{"compound": "rhombohedral Rh2AuSn4", "space_group": "R-3m, No. 166", "system": "119Sn Mössbauer spectrum", "method": "r2SCAN", "mean isomer shift δ with respect to CaSnO3 or SnO2 [mm/s]": 1.86}
{"compound": "Ru(0001) on Ni2B(101) (CuAl2 structure)", "method": "r2SCAN+rVV10", "interfacial cleavage energy [J/m²]": 4.84, "work of adhesion (lesser of the work of separation and twice the metal surface energy) [J/m²]": 4.84, "Young's contact angle [°]": 60, "equilibrium interface separation deq [Å]": 1.84}